DFT results

| crystal | space group | method | d_NN(Ge–Te) [Å] | d_NN(Cd–Te) [Å] | d_NN(K–Te) [Å] |
|---|---|---|---|---|---|
| CdK₂GeTe₄ | I4̄2m | r2SCAN+rVV10 | 2.62 | 2.86 | 3.55 |